First-principles data

We ran r²SCAN+rVV10 on beta-potassium bismuth disulfide and found that its total spin moment is 0.00 μB/formula unit.

When La₂MgO₄ (space group Pnma) is calculated with r2SCAN meta-GGA, the total magnetic moment per formula unit is 0.00 μB.

We ran HSE06 hybrid DFT on keutschite (AgCu₂AsS₄) and found that its magnetic moment is 0.00 μB/formula unit.

When La₃RhAu₅ (space group Amm2) is calculated with r2SCAN meta-GGA, the total magnetic moment per formula unit is 0.00 μB.

We ran DFT (PBE) on Li₈PbO₆ (octalithium plumbate) (space group R3̄) and found that its net moment per formula unit is 0.00 μB.

When WCrFe₄ (space group P3̄m1) is calculated with DFT (PBE) (remark: another spin order may be lower), the magnetic moment is 2.32 μB/formula unit.

We ran r²SCAN+U on NaSrFeF6 (space group P212121) and found that its total spin moment per formula unit is 5.00 μB.

We ran PBE+U on RbFeTlF₆ (space group Imma) and found that its magnetic moment per formula unit is 0.00 μB.

We ran r²SCAN+U on HoCdMnScO₆ (space group P1̄) (remark: 4f moments left out) and found that its magnetic moment per formula unit is 0.00 μB.

When FeAg₃F₇ (space group Cmmm) is calculated with HSE06 hybrid DFT (remark: other calculations of this phase find no net moment), the total spin moment is 4.00 μB per formula unit.

We ran r²SCAN+rVV10 on YO (yttrium(II) oxide) (space group R3̄m) and found that its net magnetic moment is 0.00 μB/formula unit.

When Hf2Sb (space group C2/m) is calculated with r²SCAN+rVV10, the magnetic moment per formula unit is 0.00 μB.

We ran r²SCAN+rVV10 on Hf₂N₂Se (space group P6₃/mmc) and found that its total spin moment is 0.00 μB/formula unit.

When CuSeO₃ (cupric selenite) (space group P2₁/m) is calculated with DFT (PBEsol), the total magnetic moment is 0.43 μB per formula unit.

When Sc₂PdGe (space group Fm3̄m) is calculated with r2SCAN meta-GGA, the total spin moment is 0.00 μB per formula unit.

When Ge4Se3S (space group R3m) is calculated with r2SCAN meta-GGA, the net moment is 0.00 μB/formula unit.

We ran WC on Fe₂Mn (space group I4/mmm) (remark: doubtful; other calculations of this phase find no net moment) and found that its magnetic moment is 2.04 μB/formula unit.

When V₂B₃ (space group Cmcm) is calculated with r2SCAN meta-GGA, the magnetic moment is 0.00 μB/formula unit.

We ran r²SCAN+rVV10 on CaEuH₂I₂ (space group P4mm) and found that its total magnetic moment per formula unit is 7.00 μB.

We ran r2SCAN meta-GGA on RbN (space group C2/m) and found that its net magnetic moment is 0.00 μB per formula unit.

We ran r2SCAN meta-GGA on BiOF (bismuthyl fluoride) (space group I4₁md) and found that its total magnetic moment is 0.00 μB/formula unit.

When NaTi₂V₃O₈ (space group Cm) is calculated with PBE+U (remark: another spin order may be lower), the total spin moment is 2.00 μB/formula unit.

We ran r2SCAN meta-GGA on GaAs3Se2 (space group Pm) and found that its magnetic moment per formula unit is 0.00 μB.

We ran r2SCAN meta-GGA on Heusler MnCo₂Si and found that its magnetic moment is 5.00 μB/formula unit.

When Co₂PdPtNi₅ (space group Cm) is calculated with HSE12 (remark: doubtful: the cell isn't fully relaxed; another spin order may be lower), the magnetic moment per formula unit is 10.25 μB.

When MgSiF₆ (magnesium fluosilicate) (space group P3̄1c) is calculated with r2SCAN meta-GGA, the total spin moment is 0.00 μB/formula unit.

We ran r²SCAN+U+rVV10 on Mn₅SnBr₁₂ (space group C2/m) and found that its magnetic moment per formula unit is 5.00 μB.

We ran r2SCAN meta-GGA on BaEuF₅ (space group C2/c) (remark: the magnetic order is undecided) and found that its magnetic moment is 0.00 μB/formula unit.

When NiAs-type chromium monoantimonide is calculated with DFT-LDA (remark: other calculations of this phase find no net moment), the net magnetisation per formula unit is 2.86 μB.

When NaHf₂V₂Ge₂O (space group P4/nmm) is calculated with r2SCAN meta-GGA, the net magnetic moment is 0.00 μB/formula unit.

We ran RPBE on CoNiIn2 (space group P4/mmm) (remark: another spin order may be lower) and found that its net magnetic moment is 0.84 μB/formula unit.

We ran r²SCAN+U+rVV10 on BiCu2O4 (space group I41/a) and found that its magnetic moment is 0.00 μB per formula unit.